* monoclinic ordered Mg<sub>0.25</sub>Cd<sub>0.25</sub>Hg<sub>0.5</sub>S (space group Cm): r2SCAN lowest optical phonon at the zone centre (negative if imaginary) 23.40 cm⁻¹
* tetragonal LaSc<sub>2</sub>Ga<sub>2</sub> (space group I4/mmm): r2SCAN lowest optical phonon at the zone centre (negative if imaginary) 108.6 cm⁻¹
* tetragonal Rh<sub>2</sub>ZnGe (space group P4/mmm): BEEF-vdW lowest optical phonon at the zone centre (negative if imaginary) 90.84 cm⁻¹
* Mo2AlC (space group R-3m): PBEsol lowest optical phonon at the zone centre (negative if imaginary) 143.0 cm⁻¹
* orthorhombic V<sub>4</sub>WRu (space group Cmmm): PET-MAD-S 1.6 (machine-learned potential) lowest optical phonon at the zone centre (negative if imaginary) 151.9 cm⁻¹
* monoclinic Rb<sub>2</sub>AuAgSe<sub>2</sub> (space group C2/m): PBEsol lowest optical phonon at the zone centre (negative if imaginary) 19.40 cm⁻¹, mean electronic relative permittivity 4.862, long-wavelength refractive index (mean over directions) 2.205
* tetragonal Cs<sub>2</sub>AuCl (space group P4/mmm): r2SCAN lowest optical phonon at the zone centre (negative if imaginary) 42.93 cm⁻¹
* rhombohedral MnHfF<sub>6</sub> (space group R-3), on the lattice of MnTiF6: PBEsol lowest optical phonon at the zone centre (negative if imaginary) 95.44 cm⁻¹